* HfPtNiSi2 (I-4m2): PBEsol+DMFT electronic heat capacity coefficient γ 8.120 mJ/(mol K²)
* La2Rh3ZnGe4 (P-4m2): r²SCAN energy above hull 45 meV/atom, cohesive energy 4.94 eV/atom, states at Fermi level 0.54 per eV per atom, unenhanced Sommerfeld coefficient 12.8 mJ/(mol K²), density 8.27 g/cm³
* SrAuAl (P213): r²SCAN energy above hull 0.0 meV/atom, cohesive energy 3.62 eV/atom, states at Fermi level 0.25 per eV per atom, unenhanced Sommerfeld coefficient 1.74 mJ/(mol K²), density 6.50 g/cm³, formation energy with spin-orbit coupling -0.708 eV/atom
* Ba2Pt3AgBi4 (P-4m2): r2SCAN+rVV10 energy above hull 18 meV/atom, cohesive energy 4.26 eV/atom, states at Fermi level 0.42 per eV per atom, unenhanced Sommerfeld coefficient 9.9 mJ/(mol K²), density 11.3 g/cm³, formation energy with spin-orbit coupling -0.569 eV/atom
* CaCu4Ga (P-6m2): r²SCAN energy above hull 0.0 meV/atom, cohesive energy 3.63 eV/atom, states at Fermi level 0.34 per eV per atom, unenhanced Sommerfeld coefficient 4.86 mJ/(mol K²), density 6.58 g/cm³
* antiperovskite Mg3NBi: r²SCAN mean linear thermal expansion coefficient at 300 K 14.01 10⁻⁶/K, mean Grüneisen parameter at 300 K 1.603, heat capacity at constant pressure at 300 K 111.65 J/(mol K), entropy at 298.15 K 132.35 J/(mol K)
* FeRhIrZn (F-43m): r²SCAN energy above hull 0.0 meV/atom, cohesive energy 5.00 eV/atom, states at Fermi level 0.32 per eV per atom, unenhanced Sommerfeld coefficient 3.00 mJ/(mol K²), density 12.95 g/cm³, formation energy with spin-orbit coupling -0.316 eV/atom
* Mg2FeGa3 (P63/mmc): PBEsol+DMFT electronic heat capacity coefficient γ 25.506 mJ/(mol K²)
* La2Rh2In (P4/mbm): PBEsol+DMFT electronic heat capacity coefficient γ 6.545 mJ/(mol K²)
* NbIrSi (Pnma): r²SCAN vibrational entropy (50 K) 5.1 J/(mol K), vibrational entropy (100 K) 22.5 J/(mol K), vibrational entropy (200 K) 55.8 J/(mol K), vibrational entropy (298 K) 80.7 J/(mol K), vibrational entropy (600 K) 129.6 J/(mol K), vibrational entropy (1000 K) 167.1 J/(mol K)
* A15 Nb3Ge (Pm-3n): PBEsol+DMFT electronic heat capacity coefficient γ 18.012 mJ/(mol K²); vs experiment: Sommerfeld coefficient 30 mJ/(mol K²) (crystalline, heat capacity)
* CaSb2O6 (P-31m): a learned potential, harmonic, on a structure that the potential relaxed and DFT didn't ratio of the lowest phonon gap's upper edge to its lower (1 if there is no gap) by a learned potential 1.22, zero-point energy by a learned potential 75.2 meV per atom, vibrational entropy at 298 K by a learned potential 153.0 J/(mol K)
* Ca3Mg2 (Fdd2): r²SCAN energy above hull 113 meV/atom, cohesive energy 1.90 eV/atom, states at Fermi level 0.90 per eV per atom, unenhanced Sommerfeld coefficient 10.65 mJ/(mol K²), density 1.64 g/cm³
* amorphous Co45Fe29P17B9: r²SCAN (remark: a learned potential made the glass) vibrational entropy at 300 K 3.13 k_B per atom, zero-point energy 45.8 meV/atom
* Mg2Ga2Al (P4/mbm): r²SCAN energy above hull 43 meV/atom, cohesive energy 2.64 eV/atom, states at Fermi level 0.34 per eV per atom, unenhanced Sommerfeld coefficient 4.05 mJ/(mol K²), density 3.78 g/cm³
* NbSi3C4 (P3m1): PBEsol+DMFT electronic heat capacity coefficient γ 6.600 mJ/(mol K²)